Calculated properties

[r2SCAN meta-GGA] orthorhombic chromium gallium germanide Cr2GaGe (Cmcm): volume = 15.3 Å³ per atom
[r2SCAN meta-GGA] monoclinic barium aluminum tantalum oxide BaAlTaO5 (C2/c): quadrupole coupling size (Al) = 2.30 MHz, highest NQR line (Al) = 0.652 MHz, field gradient Vzz (Ta) = 19.8 ×10²¹ V/m², field gradient's asymmetry (Ta) = 0.70, quadrupole coupling size (Ta) = 1519 MHz, highest NQR line (Ta) = 309 MHz
[r2SCAN meta-GGA] VMnGa (P63/mmc): quadrupole coupling size (Mn) = 27.2 MHz, highest NQR line (Mn) = 8.16 MHz, field gradient Vzz (Ga) = 5.68 ×10²¹ V/m², field gradient's asymmetry (Ga) = 0.00, quadrupole coupling size (Ga) = 23.5 MHz, highest NQR line (Ga) = 11.7 MHz
[r2SCAN+rVV10] triclinic cesium silver ruthenium bromide CsAg2RuBr8 (P-1): field gradient Vzz (Cs) = 5.50 ×10²¹ V/m², field gradient's asymmetry (Cs) = 0.51, quadrupole coupling size (Cs) = 0.456 MHz, highest NQR line (Cs) = 0.095 MHz, field gradient Vzz (Ag) = -5.62 ×10²¹ V/m², field gradient's asymmetry (Ag) = 0.74
[r2SCAN meta-GGA] tetragonal intermetallic HfAu2 (I4/mmm): interband ε2 (0.5 eV) = 27, interband ε2 (0.75 eV) = 22, interband ε2 (1 eV) = 23, interband ε2 (1.25 eV) = 22, interband ε2 (1.5 eV) = 19, interband ε2 (2 eV) = 14
[DFT (PBEsol)] orthorhombic titanium iron silicide TiFeSi (Pnma): formation energy = -0.80 eV per atom
[r2SCAN+rVV10] orthorhombic barium silver arsenide Ba2AgAs3 (Fmmm): states at the Fermi level per eV per atom of its element (Ba 5d) = 0.16, states at the Fermi level per eV per atom of its element (Ag 4d) = 0.029, states at the Fermi level per eV per atom of its element (As 4s) = 0.043, states at the Fermi level per eV per atom of its element (As 4p) = 0.36
[r2SCAN meta-GGA] hexagonal intermetallic Mg5Ag (P-62m): interband ε2 (0.5 eV) = 57, interband ε2 (0.75 eV) = 24, interband ε2 (1 eV) = 32, interband ε2 (1.25 eV) = 99, interband ε2 (1.5 eV) = 61, interband ε2 (2 eV) = 16